First-principles data

Crystal	Space group	System	Theory	Remark	Result	observed
Rb2VBr5	I4mm	-	r2SCAN	-	lattice constant a 7.859 Å; lattice constant c 9.477 Å; density 3.525 g/cm³; mean distance to the nearest neighbour 2.756 Å; shortest distance from V to its first shell of neighbours 2.346 Å; longest distance from V to its first shell of neighbours 2.518 Å	-
tetragonal LiZn2ScSe4	I-42m, #121	under 1.5 GPa	PBEsol0	-	calculated smallest direct gap 3.985 eV	-
tetragonal BaSr3Ti4O12(1 0 0) slab	I4mm, #107	BaSr3O4-terminated, with Ti4O8 beneath, from the bulk band edges	HSE06	-	surface electron affinity 0.86 eV	-
tetragonal Mn4Al4Si3Ge	I4mm, #107	-	SevenNet-l3i5 (machine-learned potential)	-	volume 14.3 Å³ per atom	-
trigonal BeS	P-3m1, #164	-	r2SCAN+D3(BJ)	-	hole mass (harmonic mean over directions) 0.809 m_e	-
rhombohedral NaCeSe2	R-3m, #166	-	r2SCAN+rVV10	-	electron mass (in the ab plane) 7.8 m_e; electron mass (along c) 7.5 m_e	-
tetragonal Nb2Rh9Zn	P4/mmm, #123	-	r2SCAN	-	reflectance (450 nm) 67 %; reflectance (550 nm) 64 %; reflectance (633 nm) 65 %; reflectance (650 nm) 65 %	-
Mo2RhIr	Pmm2	193Ir Mössbauer spectrum	r2SCAN	-	isomer shift against Ir metal (Ir) 1.26 mm/s	-
Hf3IrAl3Ge2	P-62m	-	r2SCAN	-	field gradient Vzz (Al) -2.41 ×10²¹ V/m²; field gradient's asymmetry (Al) 0.36	-
tetragonal In2GeTe4	I-42m, #121	positive charge carriers (holes)	HSE06 + SOC	-	highest power factor over relaxation time (300 K) 15 ×10¹⁰ W/(m K² s); highest power factor over relaxation time (600 K) 33 ×10¹⁰ W/(m K² s); highest power factor over relaxation time (900 K) 48 ×10¹⁰ W/(m K² s)	-
wurtzite AlN	-	Hf-Mg pair (Hf_{Al}–Mg_{Al})	r2SCAN	-	lowest energy found relative to the nearest pair (charge 0, 4.37 Å apart) 0.19 eV	-
rock-salt SrS	-	-	r2SCAN+rVV10 shifted to the HSE06 gap	-	refractive index at long wavelengths 2.07; electronic permittivity 4.29; refractive index at 589 nm 2.15; Abbe number 19; onset of direct absorption at 1 per μm 3.97 eV; calculated onset above band gap 0.52 eV	refractive index 2.107 (B1, at 589 nm), electronic permittivity 4.4 (rock-salt)
LaInOSe2	P4/nmm	-	HSE06	-	calculated least direct gap 1.75 eV; calculated band gap with spin-orbit coupling 1.58 eV; calculated least direct gap with spin-orbit coupling 1.60 eV	-
triclinic SrMg2Bi2	P-1, #2	Y replacing Sr (Y_{Sr}), on 1 of 5 sublattice sites	r2SCAN	-	substitution energy 1.76 eV	-
orthorhombic Na2MnTiF8	Cmmm, #65	-	r2SCAN+U	-	quadrupole coupling size (Mn) 102 MHz; highest NQR line (Mn) 29.7 MHz; field gradient Vzz (Ti) 2.82 ×10²¹ V/m²; field gradient's asymmetry (Ti) 0.50; quadrupole coupling size (Ti) 16.9 MHz; highest NQR line (Ti) 3.52 MHz	-
monoclinic Sr2Sb2O2Se3	C2/m, #12	N replacing Se (N_{Se}), most favourable growth environment for this defect, position 4i, (x, y, z) = (0.37, 0, 0.3)	r2SCAN with HSE06 band edges	By its imaginary polar vibration the perfect crystal would distort at 0 K, and these numbers are for the undistorted form	formation energy with Fermi level at valence band top (charge 0) 2.86 eV; formation energy with Fermi level at valence band top (charge -1) 2.86 eV	-